K4AgCl6 (space group P4/mnc) by r²SCAN+rVV10 => V_zz(K) -1.43 ×10²¹ V/m², η_Q(K) 0.04, size of the K NMR quadrupolar coupling C_Q 2.09 MHz, maximum potassium nuclear quadrupole resonance (NQR) frequency 1.04 MHz, V_zz(Ag) 7.37 ×10²¹ V/m², η_Q(Ag) 0.00
Mg2Pd5Al (space group Pbam) by r²SCAN => V_zz(Mg) 0.24 ×10²¹ V/m², η_Q(Mg) 0.38, size of the Mg NMR quadrupolar coupling C_Q 1.16 MHz, maximum magnesium nuclear quadrupole resonance (NQR) frequency 0.337 MHz, V_zz(Al) 1.41 ×10²¹ V/m², η_Q(Al) 0.19
Sr2MnRh4As3 (space group P-4m2) by r²SCAN => V_zz(Sr) 1.10 ×10²¹ V/m², η_Q(Sr) 0.16, size of the Sr NMR quadrupolar coupling C_Q 8.11 MHz, maximum strontium nuclear quadrupole resonance (NQR) frequency 1.35 MHz, V_zz(Mn) 2.08 ×10²¹ V/m², η_Q(Mn) 0.00
Ac2AgIrO8 (space group P-1) by r²SCAN => V_zz(Ac) -27.7 ×10²¹ V/m², η_Q(Ac) 0.23
Ho2CuGe6 (space group Amm2) by r²SCAN => V_zz(Cu) -0.98 ×10²¹ V/m², η_Q(Cu) 0.26, size of the Cu NMR quadrupolar coupling C_Q 5.22 MHz, maximum copper nuclear quadrupole resonance (NQR) frequency 2.64 MHz
InRuF6 (space group C2/m) by r²SCAN+rVV10 => V_zz(In) -9.14 ×10²¹ V/m², η_Q(In) 0.81, size of the In NMR quadrupolar coupling C_Q 171 MHz, maximum indium nuclear quadrupole resonance (NQR) frequency 26.9 MHz, V_zz(Ru) -16.4 ×10²¹ V/m², η_Q(Ru) 0.18
CrZrSbO6 (space group P42nm) by r²SCAN+U => V_zz(Cr) 0.93 ×10²¹ V/m², η_Q(Cr) 0.26, size of the Cr NMR quadrupolar coupling C_Q 3.37 MHz, maximum chromium nuclear quadrupole resonance (NQR) frequency 1.70 MHz, V_zz(Zr) 7.27 ×10²¹ V/m², η_Q(Zr) 0.49
sodium orthogermanate (space group P-1) by r²SCAN => V_zz(Ge) -2.90 ×10²¹ V/m², η_Q(Ge) 0.27, size of the Ge NMR quadrupolar coupling C_Q 13.7 MHz, maximum germanium nuclear quadrupole resonance (NQR) frequency 2.27 MHz
Sr2Ca2In2N (space group I41/amd) by r²SCAN => V_zz(N) -0.41 ×10²¹ V/m², η_Q(N) 0.00, size of the N NMR quadrupolar coupling C_Q 0.204 MHz, maximum nitrogen nuclear quadrupole resonance (NQR) frequency 0.153 MHz
EuBiVO5 (space group P-1) by r²SCAN => V_zz(Eu) 7.33 ×10²¹ V/m², η_Q(Eu) 0.81, size of the Eu NMR quadrupolar coupling C_Q 160 MHz, maximum europium nuclear quadrupole resonance (NQR) frequency 43.7 MHz, V_zz(Bi) -66.4 ×10²¹ V/m², η_Q(Bi) 0.28
Ba3Ag2Zn2 (space group Immm) by r²SCAN => V_zz(Ag) 8.60 ×10²¹ V/m², η_Q(Ag) 0.64, V_zz(Zn) 4.55 ×10²¹ V/m², η_Q(Zn) 0.28, size of the Zn NMR quadrupolar coupling C_Q 13.4 MHz, maximum zinc nuclear quadrupole resonance (NQR) frequency 3.96 MHz
KAg2PSe3S (space group Cm) by r²SCAN+rVV10 => V_zz(K) 0.45 ×10²¹ V/m², η_Q(K) 0.40, size of the K NMR quadrupolar coupling C_Q 0.653 MHz, maximum potassium nuclear quadrupole resonance (NQR) frequency 0.335 MHz, V_zz(Ag) 8.36 ×10²¹ V/m², η_Q(Ag) 0.03